CaGe2Ir2 in I4/mmm, #139 / r2SCAN / mean imaginary part of the interband dielectric function from 800 to 2500 nm 14